{"formula": "hexagonal Sb2Te", "sg": "#164", "case": "tin replacing antimony (Sn_Sb) (site 1 of 3), 1 in every 24 substituted", "xc": "LDA", "density of states within about 0.4 eV of the Fermi level [states/eV per atom]": 0.196}
{"formula": "intermetallic La2RhBi4", "sg": "#115", "case": "neutral lanthanum interstitial (La_i), cell size N_atoms = 28", "xc": "HSEsol", "density of states within about 0.4 eV of the Fermi level [states/eV per atom]": 0.443}
{"formula": "intermetallic CrRu2ZnGa", "sg": "#123", "case": "1:1 superlattice", "xc": "PBEsol", "density of states within about 0.4 eV of the Fermi level [states/eV per atom]": 0.567, "spin polarisation near the Fermi level [%]": 49.11, "largest spin moment on one atom [μB]": 1.469}
{"formula": "intermetallic Ca3Mg7In4", "sg": "#2", "case": "yttrium replacing calcium (Y_Ca) (18-fold site), 1 in every 6 substituted", "xc": "r2SCAN+D3(BJ)", "density of states within about 0.4 eV of the Fermi level [states/eV per atom]": 0.420}
{"formula": "Hf5ZrO6 (hafnium zirconium oxide)", "sg": "#174", "case": "[1-100]–[0001] shear strain: +4.5%", "xc": "r2SCAN+SOC", "density of states within about 0.4 eV of the Fermi level [states/eV per atom]": 0.045, "energy relative to the unstrained cell [meV/atom]": 11.39, "shear stress [GPa]": 6.472}
{"formula": "ordered HfTa0.5Nb0.5Si", "sg": "#71", "xc": "HSE06", "density of states within about 0.4 eV of the Fermi level [states/eV per atom]": 0.363}
{"formula": "CsCl-type rhodium aluminide", "xc": "WC", "density of states within about 0.4 eV of the Fermi level [states/eV per atom]": 0.337}
{"formula": "HfNbSi2C4", "sg": "#6", "case": "1:1 superlattice", "xc": "MN15-L", "density of states within about 0.4 eV of the Fermi level [states/eV per atom]": 0.271}
{"formula": "Al2Ga2N2AsSb", "sg": "#25", "xc": "HISS", "density of states within about 0.4 eV of the Fermi level [states/eV per atom]": 0.104, "highest zone-centre vibration of the computed cell [cm⁻¹]": 826.1}
{"formula": "intermetallic CoAg3Au2Sn8", "sg": "#6", "xc": "r2SCAN+rVV10", "density of states within about 0.4 eV of the Fermi level [states/eV per atom]": 0.420}
{"formula": "PbSi2", "sg": "P3m1", "xc": "LDA", "density of states within about 0.4 eV of the Fermi level [states/eV per atom]": 0.137}
{"formula": "Hf5Ti2C3N4", "sg": "R3m", "xc": "rev-vdW-DF2", "density of states within about 0.4 eV of the Fermi level [states/eV per atom]": 0.280}